First-principles data

formula & symmetry & method & result & lab value \\
\hline
ScGaBr4 & C2/m & r2SCAN+rVV10 shifted to the HSE06 gap & refractive index at 589 nm (nearly perpendicular to the bc plane) 2.09; refractive index at 589 nm (along b) 2.25; refractive index at 589 nm (at 3° from c) 2.53 & - \\
monoclinic K2 Np1 Pb1 Se4 & P2/m & r2SCAN+rVV10 shifted to the HSE06 gap & refractive index at 589 nm (nearly perpendicular to the ab plane) 2.49; refractive index at 589 nm (along b) 2.75; refractive index at 589 nm (at 9° from a) 3.02 & - \\
tetragonal Au1 F8 K5 & I-4 & r2SCAN shifted to the HSE06 gap & refractive index at 589 nm (across c) 1.53; refractive index at 589 nm (along c) 1.43 & - \\
rhombohedral I2 Si1 Tm2 & R-3m & r2SCAN+rVV10 shifted to the HSE06 gap & refractive index at 589 nm (across c) 2.46; refractive index at 589 nm (along c) 3.25 & - \\
BiAlSCl4 & I-4 & r2SCAN shifted to the HSE06 gap with spin–orbit coupling & refractive index at 589 nm (across c) 2.18; refractive index at 589 nm (along c) 2.21 & - \\
tetragonal Ag1 Ga1 Se2 & P-4m2 & r2SCAN+rVV10 shifted to the HSE06 gap & refractive index at 589 nm (across c) 2.76; refractive index at 589 nm (along c) 3.15 & Ag1 Ga1 Se2 (I-42d): refractive index = 2.701 (at 1064 nm, in the basal plane, 298 K), refractive index = 2.68 (single crystal, at 1060 nm, along c, 293 K) \\
WSe6AtCl6 & P-1 & r2SCAN+rVV10 shifted to the HSE06 gap & refractive index at 589 nm (at 41° from c) 2.80; refractive index at 589 nm (at 43° from b) 2.99; refractive index at 589 nm (at 18° from a) 3.28 & - \\
monoclinic Au1 P1 S2 & Pm & r2SCAN+rVV10 shifted to the HSE06 gap & refractive index at 589 nm (at 4° from c) 2.84; refractive index at 589 nm (along b) 2.90; refractive index at 589 nm (nearly perpendicular to the bc plane) 2.93 & - \\
Ba2Te3O10 & C2/m & r2SCAN shifted to the HSE06 gap & refractive index at 589 nm (along b) 2.14; refractive index at 589 nm (at 45° from c) 2.16; refractive index at 589 nm (at 24° from a) 2.17 & - \\
monoclinic (VO)$_{2}$F$_{4}$·3H$_{2}$O & C2/c & r2SCAN+U+rVV10 shifted to the HSE06 gap & refractive index at 589 nm (at 33° from c) 1.55; refractive index at 589 nm (along b) 1.64; refractive index at 589 nm (at 20° from a) 1.79 & - \\
triclinic C$_{15}$H$_{10}$ClN$_{3}$O$_{5}$ & P-1 & r2SCAN+rVV10 shifted to the HSE06 gap & refractive index at 589 nm (at 49° from b) 1.61; refractive index at 589 nm (at 40° from a) 2.14; refractive index at 589 nm (at 25° from c) 2.40 & - \\
tetragonal Br5 Ni1 Rb2 & I4mm & r2SCAN+U+rVV10 shifted to the HSE06 gap & refractive index at 589 nm (across c) 0.99; refractive index at 589 nm (along c) 1.58 & - \\
tetragonal Cu2 O4 Y1 & I4$_{1}$/a & r2SCAN shifted to the HSE06 gap & refractive index at 589 nm (across c) 3.33; refractive index at 589 nm (along c) 3.96 & - \\
rhombohedral B4 Gd1 O12 Sc3 & R32 & r2SCAN shifted to the HSE06 gap & refractive index at 589 nm (across c) 1.77; refractive index at 589 nm (along c) 1.72 & - \\
KLiCdS2 & C2/m & r2SCAN+rVV10 shifted to the HSE06 gap & refractive index at 589 nm (at 27° from c) 2.04; refractive index at 589 nm (at 36° from a) 2.14; refractive index at 589 nm (along b) 2.14 & - \\
Li2Cu2NpSe4 & C2/m & r2SCAN shifted to the HSE06 gap & refractive index at 589 nm (nearly perpendicular to the ab plane) 2.95; refractive index at 589 nm (along b) 3.17; refractive index at 589 nm (at 4° from a) 3.79 & - \\
orthorhombic B1 P1 S4 & I222 & r2SCAN+rVV10 shifted to the HSE06 gap & refractive index at 589 nm (along a) 2.48; refractive index at 589 nm (along b) 2.12; refractive index at 589 nm (along c) 2.11 & - \\
monoclinic C$_{4}$H$_{10}$CuIN$_{2}$ & C2/m & r2SCAN+rVV10 shifted to the HSE06 gap & refractive index at 589 nm (along b) 1.76; refractive index at 589 nm (nearly perpendicular to the ab plane) 1.79; refractive index at 589 nm (at 5° from a) 1.86 & - \\
monoclinic Br2 I4 K2 Pu1 & C2/m & r2SCAN+rVV10 shifted to the HSE06 gap & refractive index at 589 nm (at 51° from c) 1.99; refractive index at 589 nm (at 13° from a) 2.20; refractive index at 589 nm (along b) 2.50 & - \\
tetragonal Br2 Cl4 Ge1 Rb2 & I4/mmm & r2SCAN+rVV10 shifted to the HSE06 gap & refractive index at 589 nm (across c) 1.84; refractive index at 589 nm (along c) 1.92 & - \\
trigonal Ce1 Cr1 O6 Sb1 & P-31c & r2SCAN+U shifted to the HSE06 gap & refractive index at 589 nm (across c) 2.26; refractive index at 589 nm (along c) 2.30 & - \\
trigonal O5 Rb3 Ru1 & P3$_{1}$21 & r2SCAN shifted to the HSE06 gap & refractive index at 589 nm (across c) 1.92; refractive index at 589 nm (along c) 1.80 & - \\
Ba3LaBiS6 & R-3c & r2SCAN+rVV10 shifted to the HSE06 gap & refractive index at 589 nm (across c) 2.60; refractive index at 589 nm (along c) 2.74 & - \\
CsBe2UF8 & R32 & r2SCAN+U shifted to the HSE06 gap & refractive index at 589 nm (across c) 1.48; refractive index at 589 nm (along c) 1.47 & - \\